Computed values

formula & space group & case & method & effective mass of electrons [m0] \\
\hline
SrMg2H6 & P-31m & - & PBEsol & 0.50 \\
NaUO(PO₄) & C2/c & - & r²SCAN+U & 7.90 \\
LiCuGeSe₃ & P1 & 1:1 superlattice & r2SCAN & 0.10 \\
chalcopyrite magnesium germanium diarsenide & - & pressurized to 0.5 GPa & PBEsol & 0.07 \\
Zr₃GeO₈ & I-42m & - & WC & 1.28 \\
KMnVBr₆ & C2/c & - & r²SCAN+U+rVV10 & 7.80 \\
Sr₂La₃PaN₆ & C2/m & - & r2SCAN & 0.66 \\
C₈H₆BrN & P-1 & - & rVV10 & 2.98 \\